Within CHGNet 0.3.0 (machine-learned potential), Zn4O3S [#121] is found to have a volume of the conventional unit cell (Z = 2) of 227.1 Å³.
Within HISS, WO3 [#57] is found to have a unit cell volume of 218.4 Å³ and a number of atoms in the cell of 16.
Within r²SCAN+rVV10, Mg5NbO6 [#12] (remark: doubtful: a missing or small moment may come from starting with too little spin, or none) is found to have a cell volume of 233.3 Å³ and a number of formula units Z of 2.
Within DFT (r2SCAN), TaW2Mo4 [#107] is found to have a cell volume (Z = 2) of 224.1 Å³.